Computed values

Formula; Space group; Case; Theory; Result
Zr6P2S; C2/m; -; r2SCAN meta-GGA; average imaginary part of the interband relative permittivity (800–2500 nm) 36
FrGaGe; P-6m2; -; r2SCAN meta-GGA; quadrupole asymmetry parameter for germanium 0.00
cubic Ge3P4; P-43m; -; r2SCAN meta-GGA; "single-axis rms displacement u_rms (Ge, 298 K) 0.085 Å; single-axis rms displacement u_rms (P, 298 K) 0.090 Å"
Mn2SSe2; -; nanosheet, parallel-stacked bilayer, Se on top of S; rVV10; "mean density of states in a window of roughly ±0.2 eV centred on EF 0.509 states/eV per atom; spin polarization near the Fermi level 25.58 %; maximum atom-resolved spin moment 3.713 Bohr magnetons; interlayer binding energy of the bilayer 0.464 J/m²"